Computed values

As4Te3SeCl4 (#1) by HSE06+D3(BJ) (remark: doubtful: the cell and its end members may not have kept one structure) → alloy formation enthalpy from the C2/m parent compounds AsSeCl and AsTeCl 4.762 meV atom⁻¹